First-principles data

crystal; space group; case; functional; remark; result
Cr2IrMnO8; Cmmm, no. 65; -; r2SCAN+U; -; "L* 58; colour parameter a* 2; CIE b* 1; CIELAB chroma C* 3"
Be8GaTe12Zn3; P1, no. 1; non-spin-polarized; r2SCANh; -; density 5.26 g/cm^3
MgCdCr4Se8; F-43m; -; r2SCAN; -; calculated E_g (direct) 1.30 eV
Mg4MnN8Ta3; R-3m, no. 166; -; r2SCAN; -; "absorptive part of the interband relative permittivity at 0.5 eV 10; absorptive part of the interband relative permittivity at 0.75 eV 5.2; absorptive part of the interband relative permittivity at 1 eV 3.4; absorptive part of the interband relative permittivity at 1.25 eV 1.2; absorptive part of the interband relative permittivity at 1.5 eV 1.3; absorptive part of the interband relative permittivity at 2 eV 2.2"
orthorhombic Ta3N5 (110) covered by hexagonal GaN (11-20); -; -; r2SCAN+rVV10; -; "work of separation (WoS) 1.67 J/m²; shortest film–substrate distance 1.93 Å; interface dipole (ID) 0.54 eV"
Ca3HfPt4; P4/mmm; -; r2SCAN; -; "calcium 3d density of states at the Fermi energy per eV per calcium atom 0.20; hafnium 5d density of states at the Fermi energy per eV per hafnium atom 0.91; platinum 5d density of states at the Fermi energy per eV per platinum atom 0.21"
KBOF2; P21/c; Ba on K's site, site 4e at 0.35 0.72 0.85, in the growth that favours it most; r2SCAN with HSE06 band edges; further charges may be stable; "formation energy (charge +1, Fermi level at VBM) -3.87 eV; formation energy (charge 0, Fermi level at VBM) 2.74 eV"
BrHg2IS; C2/m, no. 12; -; r2SCAN+rVV10; -; splitting of the top two valence bands 0.12 eV